Simulation summary

Q: What does PBEsol give for ZrTiFeAl3 (No. 160)?
A: The cell volume (hexagonal axes) is 279.5 Å³, the number of atoms in the cell is 18 and the volume per atom is 15.53 Å³.

Task: estimate the PET-OMat-S (machine-learned potential) result for MnFe2PtNi2 (No. 10).
Answer: cell volume 75.37 Å³ and number of atoms in the cell 6

Q: What does r2SCAN+rVV10 give for BaLa2O4 (No. 62)?
A: The cell volume is 493.4 Å³ and the number of atoms in the cell is 28.

Task: estimate the PBEsol result for KBr2 (No. 12).
Answer: cell volume 487.3 Å³ and number of atoms in the cell 12

Q: What does PBEsol give for FrCsPtH2 (No. 123)?
A: The cell volume (Z = 2) is 254.2 Å³ and the volume per atom is 25.42 Å³.

Task: estimate the r2SCAN result for LaAuO2 (R-3m).
Answer: cell volume (hexagonal axes, 12 atoms) 232.3 Å³

Task: estimate the r2SCAN result for TaInAl2 (No. 139).
Answer: cell volume (8 atoms) 139.2 Å³

Task: estimate the PBEsol result for PdAl4Si (I41/amd).
Answer: cell volume 415.5 Å³ and number of formula units Z 4

Q: What does SevenNet-0 (machine-learned potential) give for KInS2 (No. 166)?
A: The cell volume (hexagonal axes) is 297.6 Å³, the number of formula units Z is 3 and the volume per atom is 24.80 Å³.

Task: estimate the HSE06 result for PbNd2S4 (No. 122).
Answer: cell volume (28 atoms) 651.3 Å³ and volume per atom 23.26 Å³

Q: What does r2SCAN give for Sc2Ge (P-62m)?
A: The cell volume (Z = 3) is 186.9 Å³ and the volume per atom is 20.77 Å³.

Q: What does MACE-MPA-0 (machine-learned potential) give for La2CuPd5Ni4 (No. 65)?
A: The cell volume is 406.8 Å³ and the number of atoms in the cell is 24.

Q: What does r2SCAN+SOC give for Y6C3Se2S (No. 12)?
A: The cell volume is 475.8 Å³ and the number of atoms in the cell is 24.

Task: estimate the r2SCAN result for AgCuAl2Te4 (I-42m).
Answer: cell volume 463.4 Å³ and number of atoms in the cell 16

Task: estimate the r2SCAN result for HfW2Mo9N6 (No. 44).
Answer: cell volume 439.2 Å³ and number of atoms in the cell 36

Task: estimate the rigid-ion Morse (force field) result for SrBaTi2O6 (P4/mmm).
Answer: cell volume 124.5 Å³ and number of formula units Z 1

Q: What does PET-MAD-S 1.6+D3(BJ) (machine-learned potential) give for BaSrAl2F10 (No. 44)?
A: The cell volume (28 atoms) is 412.6 Å³.

Q: What does r2SCAN give for Rh2ZnB (No. 11)?
A: The cell volume (8 atoms) is 94.55 Å³.

Task: estimate the r2SCAN result for RhAl3 (No. 63).
Answer: cell volume 236.7 Å³ and number of atoms in the cell 16

Q: What does PET-MAD-S 1.6+D3(BJ) (machine-learned potential) give for KLiAu2S2 (No. 38)?
A: The cell volume (12 atoms) is 283.9 Å³.

Q: What does PBEsol give for CaO2 (No. 139)?
A: The cell volume (6 atoms) is 71.12 Å³.

Q: What does r2SCAN give for Sc11Fe4 (No. 225)?
A: The cell volume (Z = 8) is 2400 Å³ and the volume per atom is 20.00 Å³.

Q: What does PBEsol give for Ba3(AsO4)2 (No. 166)?
A: The cell volume (hexagonal axes) is 603.7 Å³ and the number of formula units Z is 3.

Task: estimate the r2SCAN result for NbReSi (Ima2).
Answer: cell volume (Z = 12) 538.9 Å³ and volume per atom 14.97 Å³

Task: estimate the r2SCAN result for Ir3Te2Se6 (No. 148).
Answer: cell volume (hexagonal axes, Z = 3) 714.1 Å³ and volume per atom 21.64 Å³

Task: estimate the r2SCAN+rVV10 result for Cu4TiS4 (No. 215).
Answer: cell volume 152.5 Å³, number of formula units Z 1 and volume per atom 16.95 Å³

Task: estimate the HSE06+D3 result for orthorhombic Ca2Si (No. 62).
Answer: cell volume (Z = 4) 310.8 Å³

Task: estimate the MACE-MPA-0 (machine-learned potential) result for Ti3VS6 (R-3).
Answer: cell volume (hexagonal axes) 517.6 Å³, number of formula units Z 3 and volume per atom 17.25 Å³

Task: estimate the PET-OMAD-S (machine-learned potential) result for Pb3CGe2 (No. 119).
Answer: cell volume (12 atoms) 321.4 Å³

Q: What does HSE06 give for BaIn2 (No. 74)?
A: The cell volume (12 atoms) is 391.0 Å³.

Q: What does MEAM (force field) give for MoPt (Pmma)?
A: The cell volume is 59.22 Å³, the number of formula units Z is 2 and the volume per atom is 14.81 Å³.

Q: What does r2SCAN+rVV10 give for Zr3Se5Te (No. 156)?
A: The cell volume (Z = 1) is 238.4 Å³.